At the AM05 level, V3Cr in Fm-3m (remark: doubtful) shows an energy of mixing from V and Cr in the Im-3m structure of -28.23 meV/atom.